HfPdZn2 (F-43m)
functional: TM
conventional cell volume (16 atoms): 247.5 Å³
volume per atom: 15.47 Å³

orthorhombic strontium orthoplumbate (#55)
functional: r²SCAN+D3(BJ)
conventional cell volume (Z = 2): 218.4 Å³

tetragonal BiBa₂O₄ (#139)
functional: r2SCAN
conventional cell volume: 256.9 Å³
number of atoms in the cell: 14

rocksalt scandium nitride
functional: r2SCAN
conventional cell volume (Z = 4): 91.00 Å³